Computed values

CaHgO2 (R-3m) | r2SCAN | unit cell volume (hexagonal axes, 12 atoms): 206.9 Å³
Sc24GeTe12S23 (Pmm2) | HSEsol | unit cell volume (Z = 1): 1464 Å³
MnB2 (Cmmm) | MACE-MPA-0 (machine-learned potential) (remark: not the ground state; doubtful: it relaxed to a cell whose proportions differ from the given one's by over 8%) | unit cell volume: 42.87 Å³ | number of atoms in the cell: 6 | volume per atom: 7.144 Å³
RbSbTe2 (R3m) | r2SCAN | unit cell volume (hexagonal axes, 12 atoms): 454.2 Å³
ZnWO4 (P1) | r2SCAN | unit cell volume: 277.5 Å³ | number of formula units Z: 4
TlF (Fm-3m) | AM05 | unit cell volume: 174.5 Å³ | number of formula units Z: 4 | volume per atom: 21.82 Å³
Pb6SSe5 (P2/m) | PBE | unit cell volume (Z = 1): 354.4 Å³ | volume per atom: 29.54 Å³
Li3Ga (Fm-3m) | PBE+D3 | unit cell volume (Z = 4): 240.0 Å³ | volume per atom: 15.00 Å³
HfSnPt2S8 (C2/m) | PBEsol | unit cell volume (24 atoms): 505.2 Å³
Zr2RhCd (Fm-3m) | r2SCAN | unit cell volume: 312.5 Å³ | number of atoms in the cell: 16 | volume per atom: 19.53 Å³
FeSb2O6 (P-31c) | r2SCAN | unit cell volume: 203.7 Å³ | number of atoms in the cell: 18
CaSc2Ni3 (P4/mmm) | r2SCAN | unit cell volume (Z = 1): 101.4 Å³
NaInMoF6 (P312) | r2SCAN (remark: doubtful: the cell isn't fully relaxed) | unit cell volume: 156.3 Å³ | number of formula units Z: 1 | volume per atom: 17.37 Å³
RuZnGe (Fdd2) | r2SCAN | unit cell volume (Z = 8): 331.4 Å³
Au2AgZn (P4/mmm) | r2SCAN | unit cell volume: 66.00 Å³ | number of formula units Z: 1 | volume per atom: 16.50 Å³
Rb2PdSe2 (Immm) | SevenNet-l3i5+D3(BJ) (machine-learned potential) | unit cell volume: 289.2 Å³ | number of formula units Z: 2
Ba4Mo2SO7 (C2/m) | PET-MAD-S 1.6 (machine-learned potential) | unit cell volume (Z = 2): 470.1 Å³
Ga5P2AsSb2 (I-4m2) | MS1 | unit cell volume: 483.8 Å³ | number of formula units Z: 2 | volume per atom: 24.19 Å³
BaAuInGe2 (I-4m2) | SCAN+rVV10 | unit cell volume: 236.3 Å³ | number of formula units Z: 2
In4Sb3As (P3m1) | PET-OMat-S (machine-learned potential) | unit cell volume: 278.6 Å³ | number of formula units Z: 1 | volume per atom: 34.83 Å³
K2AcBiTe4 (P2/m) | BEEF-vdW | unit cell volume: 328.0 Å³ | number of atoms in the cell: 8
CuSnO3 (R-3) | PBEsol | unit cell volume (hexagonal axes, 30 atoms): 337.9 Å³ | volume per atom: 11.26 Å³
CsLiMgH4 (R3m) | r2SCAN | unit cell volume (hexagonal axes): 3398 Å³ | number of formula units Z: 33 | volume per atom: 14.71 Å³
YBiIrO5 (Pnma) | r2SCAN+rVV10 | unit cell volume: 451.5 Å³ | number of atoms in the cell: 32